formula; symmetry; method; remark; linear electro-optic coefficient r13 [pm/V]; linear electro-optic coefficient r33 [pm/V]; linear electro-optic coefficient r51 [pm/V]
Ca4SbPO; I4mm; r2SCAN; signs depend on the cell's orientation; 1.50; -0.44; 0.15